Calculated properties

Crystal & Symmetry & System & Theory & Result \\
\hline
GdAg$_2$FeO$_4$ & P$\bar{3}$m1, #164 & - & r2SCAN+U & distance between the nearest silver and oxygen atoms 2.07 angstrom; distance between the nearest iron and oxygen atoms 2.12 angstrom; distance between the nearest gadolinium and oxygen atoms 2.26 angstrom \\
CdAl$_4$P$_4$Te & R3m, #160 & - & PBEsol & lowest zone-center optical phonon frequency (negative if imaginary) 27.89 1/cm \\
hexagonal CsCdBr$_3$ & - & yttrium at the cadmium position, in the growth that favours it most & r2SCAN+rVV10 with HSE06 band edges & formation energy E$_f$ of the defect with charge +1 for a Fermi level at the top of the valence band -2.27 eV; formation energy E$_f$ of the defect with charge -1 for a Fermi level at the top of the valence band 4.57 eV \\
InSeS & P2$_1$/c, #14 & at 600 K & r2SCAN+rVV10 & cubic-to-harmonic force ratio in percent at classical thermal displacements 27; percentage contribution of four-phonon processes to the scattering of heat-carrying phonons 16; tunnelling contribution as a percentage of thermal conductivity 16 \\
Ba$_2$MgB$_6$O$_{12}$ & R$\bar{3}$, #148 & - & r2SCAN & electronic dielectric constant 2.83; ionic dielectric constant ε$_{ion}$ 4.50; index of refraction 1.68; refractive index anisotropy (Δn) 0.111; below-gap reflectance 0.065; α$_{el}$ 21.7 Å³ per formula unit \\
NaAgSiF6 & P312 & - & r2SCAN & principal EFG component V$_{zz}$ at the Na site 0.27 ×10²¹ V/m²; EFG asymmetry parameter η at the Na site 0.00; Na NQCC (absolute value) 0.671 MHz; highest Na NQR frequency 0.336 MHz; principal EFG component V$_{zz}$ at the Ag site 7.35 ×10²¹ V/m²; EFG asymmetry parameter η at the Ag site 0.00 \\
La$_2$Bi$_4$O$_9$ & C2, #5 & - & HSE06 & computed energy gap 2.56 eV \\
FePd$_2$Cu & I4/mmm, #139 & spins 90° spiral & HSE06 & largest on-site spin moment 3.615 μ_B; total energy with respect to the ferromagnetically initialised state 65.81 meV per Fe atom \\
ZrAu$_4$Ga$_2$ & R$\bar{3}$m, #166 & - & r2SCAN & plasma energy 5.08 eV; v$_F$,rms 6.08 ×10⁵ m/s; resistivity–mean free path product (ρλ) 12.4 ×10⁻¹⁶ Ω m²; minimum plasma frequency 4.35 eV; ω$_p$,max 5.40 eV; ρ$_{0λ}$ along the best axis 11.1 ×10⁻¹⁶ Ω m² \\
K$_2$NaGaP$_2$ & Ibam, #72 & - & r2SCAN+rVV10 shifted to the HSE06 gap & refractive index along the a axis at 589 nm 2.81; refractive index along the b axis at 589 nm 2.76; refractive index for 589 nm light polarised parallel to the c-axis 2.93 \\
ThCs₂Br₄Cl₂ & C2/m & - & r2SCAN+rVV10 & hole effective mass along the b axis 1.5 m_0; hole effective mass m$_h$* at 6° from [001] 3.8 m_0; m$_h$* (6° from a*) 17 m_0 \\
LiVHP2O7 & P-1 & - & r2SCAN + SOC & MAE/V 0.015 MJ/m³; magnetic anisotropy ΔE 0.012 meV per magnetic atom \\